DFT results

PBEsol with the coupling to phonons run on BiRhSc [F-43m] finished: γ = 9.18 mJ/(mol K²)
DFT (PBEsol) run on LaSbTe [P4/nmm] (remark: doubtful) finished: D(E) averaged from about 0.2 eV below to about 0.2 eV above EF = 0.235 states/eV per atom